## a-Si2N2O, substitutional chlorine impurity at the oxygen site, mean over sites, Fermi level at the valence band's top, against Cl2 molecules and O2 molecules
hybrid DFT (HSE06) results
remark: this method failed its lab check in oxides; a learned potential made the glass
formation energy for q = +1: 2.39 eV
formation energy for q = 0: 5.52 eV
formation energy for q = -1: 8.10 eV

## P6_3mc CdSe(0001)A/R-3m Bi2Te2S(0001) junction, lattice match 2
r2SCAN+rVV10 with HSE06 band edges results
valence band offset E_v(CdSe) − E_v(Bi2Te2S): 0.149 eV
conduction band offset E_c(CdSe) − E_c(Bi2Te2S): 1.37 eV

## La2MgPt3Si4 (space group P-4m2)
DFT (r2SCAN) results
perceptual lightness L*: 72
CIELAB a*: -1
CIE b*: 2
CIELAB chroma: 2

## F-43m GaAs(110) on P4/nmm CaHCl(001)
r2SCAN+rVV10 results
work of separation: 0.25 J/m2
d_min (film–substrate): 3.22 Å
interface dipole (ID): -0.10 eV

## cubic strontium difluoride
DFT (r2SCAN) results
formation energy relative to the convex hull: 0.0 meV per atom
cohesive energy per atom: 5.42 eV/atom
ρ_calc: 4.30 g/cm³
measured: cohesive energy = 1534 kJ/mol (atomization energy of the solid), density = 4.24 g/cm³ (fluorite)

## Ga1 In1 Mg1 S4 (space group Imma)
DFT (r2SCAN) results
elastic constant C11: 134 GPa
elastic constant C12: 38.7 GPa
elastic constant C13: 62.4 GPa
elastic constant C22: 144 GPa
elastic constant C23: 64.2 GPa
elastic constant C33: 115 GPa

## As1 Ca3 P1 (space group P2_1/c)
HSE06 with spin–orbit coupling results
Seebeck coefficient S (undoped, DOS scattering, 900 K): -659 μV K⁻¹

## BaSrCa2Zn (space group P4/mmm)
DFT (r2SCAN) results
R at λ = 450 nm: 55 %
R at λ = 550 nm: 51 %
R at λ = 633 nm: 56 %
R at λ = 650 nm: 59 %